DFT results

Calculations on kyanite (Al₂SiO₅) with PBEsol yield a volume of the unit cell of 296.5 Å³, a number of atoms in the cell of 32 and a volume per atom of 9.267 Å³.